{"formula": "LaPd5Sb", "sg": "R-3, #148", "xc": "HSE", "calculated band gap [eV]": 0.00}
{"formula": "RbLiZn2O3", "sg": "P42/mnm", "xc": "r²SCAN", "largest ωLO among the polar modes [cm^-1]": 635}
{"formula": "W2MoS4Te2", "sg": "Cm, #8", "case": "+2% uniaxial strain along [010]", "xc": "r2SCAN+D3(BJ)", "remark": "doubtful", "effective mass of electrons [m_e]": 0.72}
{"formula": "Ba2ZnHfS5", "sg": "Cmc21, #36", "xc": "r2SCAN+rVV10", "first moment of the normalized barium partial phonon density of states [cm^-1]": 93, "first moment of the normalized zinc partial phonon density of states [cm^-1]": 138, "first moment of the normalized hafnium partial phonon density of states [cm^-1]": 104, "first moment of the normalized sulfur partial phonon density of states [cm^-1]": 233}
{"formula": "Ba2NiO4", "sg": "I4/mmm, #139", "case": "neutral Ba_i, 35-atom cell", "xc": "r²SCAN", "maximum host-atom displacement Δr_max [Å]": 0.541}
{"formula": "Y2AgSi", "sg": "Fm-3m, #225", "xc": "r²SCAN", "remark": "without LO-TO splitting", "highest Γ-point phonon frequency [cm^-1]": 222}
{"formula": "MgTiRhAl", "sg": "F-43m, #216", "xc": "r²SCAN", "conduction-band Fröhlich electron–phonon coupling constant": 0.533, "polaron binding energy for electrons [meV]": 16, "polaron mass for electrons [m_e]": 1.5, "Fröhlich polaron coupling constant for holes": 0.514, "binding energy of the hole polaron [meV]": 16, "polaron mass for holes [m_e]": 1.5}
{"formula": "largely disordered Zr3Zn on an amorphous Al2O3 substrate, interfacial oxygen 7 nm⁻²", "xc": "r²SCAN", "remark": "a learned potential made the glass", "work function of the separated electrode [eV]": 3.688}
{"formula": "HfZr2B6", "sg": "P-31m, #162", "case": "neutral V_B, 27-atom cell, from the pure elements", "xc": "GGA-PBEsol", "formation enthalpy [eV]": 3.64}
{"formula": "Fe7C3", "sg": "Pnma", "xc": "LAK", "spin magnetic moment μS on the iron atom [Bohr magnetons]": 2.70}
{"formula": "AgMg2GaSe4", "sg": "I-42m, #121", "xc": "TASK", "calculated smallest direct gap [eV]": 2.938}
{"formula": "Ca5(BO3)3F", "sg": "Cm, #8", "case": "hole trapped by its own lattice distortion", "xc": "r²SCAN", "energy gain upon self-trapping [eV]": 1.04, "trap level above the valence band edge [eV]": 2.47, "energy cost of the lattice distortion [eV]": 1.43, "hopping activation energy Ea [eV]": 0.43}
{"formula": "zircon-type ZrSiO4", "case": "P_Si", "xc": "HSE", "metastable donor level (+1/0) above Ev [eV]": 5.96, "metastable donor level (+1/0) below Ec [eV]": 0.50, "metastable acceptor level (0/-1) above Ev [eV]": 5.25, "metastable acceptor level (0/-1) below Ec [eV]": 1.20}
{"formula": "InSbS3", "sg": "P21/m", "xc": "perturbation theory (r2SCAN)", "ε_inf specified in the AMSET settings": 10.4}
{"formula": "NaNiF3", "sg": "Pnma, #62", "case": "at 300 K", "xc": "r2SCAN+U", "κL [W m-1 K-1]": 3.6, "kL (no isotope scattering) [W m-1 K-1]": 3.6, "phonon thermal conductivity for a grain size of 100 nm [W m-1 K-1]": 3.0, "phonon thermal diffusivity Dph [mm²/s]": 1.1, "isochoric volumetric heat capacity [MJ/(m³ K)]": 3.18, "heat-capacity-weighted anharmonic linewidth (% of frequency)": 3.4}
{"formula": "Sc5O", "sg": "C2/c, #15", "xc": "r2SCAN, for the best-conducting or the mean polarisation", "remark": "above a zero of ε1 at 0.60 eV that is too damped to count", "energy of the first plasmon for the polarisation of highest conductivity or averaged over polarisations [eV]": 13.06}
{"formula": "Y(0001) on top of HfGeO4(112)", "xc": "r2SCAN+rVV10", "remark": "this method failed its lab check", "interface separation energy [J m-2]": 3.18, "metal–substrate work of adhesion Wa (not exceeding 2σ_metal) [J m-2]": 2.42, "Young contact angle θY [degrees]": 0}
{"formula": "dolomite CaMg(CO3)2", "case": "Li_Ca, in the growth that favours it most", "xc": "r2SCAN with HSE06 band edges", "remark": "further charges may be stable", "defect formation energy at mid-gap [eV]": -0.36}
{"formula": "gamma-CsPbI3", "sg": "Pnma, #62", "case": "-2.4% uniaxial strain along [100], other dimensions held", "xc": "r²SCAN", "remark": "without LO-TO splitting", "highest Γ-point phonon frequency [cm^-1]": 117}
{"formula": "F-for-O substitution at the Au/β-Ga2O3 interface, Au(001) on β-Ga2O3(100)", "case": "2.83×10¹⁴ per cm²", "xc": "HSE", "remark": "a lone dopant may differ; an idealized interface; the same calculation in r2SCAN failed its lab check on Si and Ge", "E_seg from bulk β-Ga2O3 [eV]": -0.86, "Schottky barrier height change for electrons relative to the clean interface [eV]": -0.13}
{"formula": "ThCuPO", "sg": "P4/nmm, #129", "case": "holes", "xc": "r2SCAN+SOC", "remark": "The undoped crystal's own electrons and holes change the coefficient by 10 μV/K or more up to 10²⁰ per cm³ at 300 K, up to 10²⁰ at 600 K and up to 10²⁰ at 900 K, and the second set's often at heavier doping and lower temperature too. Those values, of which some even have their sign reversed, hang on the overlap, and on giving electrons and holes the same relaxation time. r2SCAN can close a real gap", "maximum PF/τ at 300 K [×10¹⁰ W/(m K² s)]": 3.7, "maximum PF/τ at 600 K [×10¹⁰ W/(m K² s)]": 11, "maximum PF/τ at 900 K [×10¹⁰ W/(m K² s)]": 17}
{"formula": "HgZnS2", "sg": "P-4m2", "case": "Hg vacancy", "xc": "HSE", "remark": "further charges may be stable", "transition level (+2/0) above Ev [eV]": 0.55, "transition level (+2/0) below Ec [eV]": 0.99, "transition level (0/-2) above Ev [eV]": 0.72, "transition level (0/-2) below Ec [eV]": 0.82}
{"formula": "CuCd2GaSe4", "sg": "I-42m, #121", "case": "holes", "xc": "r2SCAN+SOC", "remark": "The undoped crystal's own electrons and holes change the coefficient by 10 μV/K or more up to 10¹⁸ per cm³ at 600 K and up to 10¹⁹ at 900 K, and the second set's often at heavier doping and lower temperature too. Those values, of which some even have their sign reversed, hang on the gap, and on giving electrons and holes the same relaxation time. r2SCAN usually makes a gap too narrow. HSE06 gives these bands a gap of 1.29 eV", "maximum PF/τ at 300 K [×10¹⁰ W/(m K² s)]": 12, "maximum PF/τ at 600 K [×10¹⁰ W/(m K² s)]": 34, "maximum PF/τ at 900 K [×10¹⁰ W/(m K² s)]": 49}
{"formula": "KNbO3/Ca0.5Pb0.5Hf0.5Ti0.5O3 on SrTiO3(001)", "xc": "a dielectric-dependent hybrid+SOC", "valence band offset (KNbO3 relative to Ca0.5Pb0.5Hf0.5Ti0.5O3) [eV]": -1.278, "calculated Eg(KNbO3) [eV]": 2.983, "calculated Eg(Ca0.5Pb0.5Hf0.5Ti0.5O3) [eV]": 3.140}
{"formula": "ZnIn2Ga3", "sg": "Cm, #8", "xc": "r²SCAN", "Zn 3d electron count per atom (filled states)": 9.9, "centre of gravity of the occupied Zn 3d states with respect to the Fermi energy [eV]": -7.81, "In 5s electron count per atom (filled states)": 1.3, "centre of gravity of the occupied In 5s states with respect to the Fermi energy [eV]": -4.47, "In 5p electron count per atom (filled states)": 1.7, "centre of gravity of the occupied In 5p states with respect to the Fermi energy [eV]": -4.03}
{"formula": "NaCl-type GdN", "xc": "DFT-LDA", "a [Å]": 4.881, "measured": "a = 4.999 Å"}
{"formula": "amorphous Si69Al17Ta14 oxynitride with 33% N", "xc": "r²SCAN", "remark": "a learned potential made the glass", "formation energy per atom (ΔEf) [eV/atom]": -2.222}
{"formula": "K2B4O7", "sg": "P-1, #2", "xc": "SCAN", "formation enthalpy [eV/atom]": -2.60, "measured": "K2B4O7 (phase not stated): formation enthalpy -796.9 kcal/mol, or -2.658 eV/atom (polycrystal, 298 K, solution calorimetry)"}
{"formula": "Mg2TiZn6", "sg": "P6/mmm, #191", "xc": "r²SCAN", "Ti 3d projected DOS at the Fermi level (states/eV per Ti atom)": 1.00, "Zn 3d projected DOS at the Fermi level (states/eV per Zn atom)": 0.008}
{"formula": "LiAlH4", "sg": "Pban, #50", "xc": "r²SCAN", "bulk modulus [GPa]": 23}
{"formula": "BaHBr2", "sg": "P2/m", "case": "neutral O interstitial, 32-atom cell, from the pure elements", "xc": "TPSS", "remark": "doubtful: it includes the strain energy of another functional's geometry", "formation enthalpy [eV]": -2.36}
{"formula": "Sr4AlTaO8", "sg": "Cmmm, #65", "case": "neutral V_Sr, site 4j at 0 0.14 0.5, Sr-rich", "xc": "r²SCAN", "formation enthalpy [eV]": 8.14}